With r2SCAN meta-GGA, we obtain for CaSi₃ [I4/mmm] a unit cell volume of 592.0 Å³, a number of formula units Z of 8 and a volume per atom of 18.50 Å³.
With MACE-MPA-0 (machine-learned potential), we obtain for Ir₄Rh₄Zn₄AlIn₃ [P-43m] a unit cell volume of 241.5 Å³, a number of atoms in the cell of 16 and a volume per atom of 15.10 Å³.
Calculations on LaAuCo₂ [R3m] with HSE06 hybrid DFT (remark: doubtful: it relaxed to a cell whose proportions differ from the given one's by over 8%) yield a unit cell volume (hexagonal axes, Z = 3) of 254.4 Å³.
Calculations on RbK₂RhF₆ [R3] with r2SCAN meta-GGA yield a unit cell volume (hexagonal axes) of 516.6 Å³, a number of formula units Z of 3 and a volume per atom of 17.22 Å³.
Calculations on InGaSe₂ [Cm] with SevenNet-0+D3(BJ) (machine-learned potential) yield a unit cell volume of 655.6 Å³ and a number of formula units Z of 6.
Calculations on hexagonal gallium(II) sulfide with PET-OMAD-S+D3(BJ) (machine-learned potential) yield a unit cell volume (8 atoms) of 161.9 Å³.
With PET-MAD-S 1.6 (machine-learned potential), we obtain for V₂AgS₄ [Imm2] a unit cell volume (14 atoms) of 270.5 Å³.
Calculations on BaCaMn₂O₆ [P4/mmm] with DFT (PBE) (remark: not the ground state) yield a unit cell volume of 114.4 Å³ and a number of formula units Z of 1.
Calculations on ZnCdIn₄O₈ [F-43m] with DFT (PBE) yield a unit cell volume of 772.1 Å³ and a number of formula units Z of 4.
With SevenNet-0 (machine-learned potential), we obtain for Zr₃O [P6₃22] a unit cell volume (Z = 2) of 146.1 Å³.
With PET-OMat-S (machine-learned potential), we obtain for MgTiZnGa [Pmmm] a unit cell volume (Z = 1) of 65.68 Å³ and a volume per atom of 16.42 Å³.
With r2SCAN meta-GGA, we obtain for Zr₂Ti₄Ga₃C₃ [C2/c] a unit cell volume of 689.8 Å³ and a number of formula units Z of 4.
Calculations on KSbTe₂ [R3m] with PET-MAD-S 1.6 (machine-learned potential) yield a unit cell volume (hexagonal axes) of 434.5 Å³ and a number of formula units Z of 3.
Calculations on TiGeO₄ [Cmmm] with rigid-ion Morse (force field) yield a unit cell volume of 119.1 Å³ and a number of formula units Z of 2.
With DFT (PBE), we obtain for TiW2 [Fmmm] a unit cell volume of 193.5 Å³ and a number of atoms in the cell of 12.
Calculations on MgGa₂Te₄ [P-3m1] with HSE06+D3 yield a unit cell volume (Z = 1) of 203.8 Å³.